tetragonal NbCuO$_{4}$ [I4/mcm] by r2SCAN meta-GGA → unit cell volume 230.6 Å³, number of formula units Z 4
rhombohedral AuMgSr$_{2}$ [R3m] by r2SCAN meta-GGA → unit cell volume (hexagonal axes) 449.3 Å³, number of atoms in the cell 12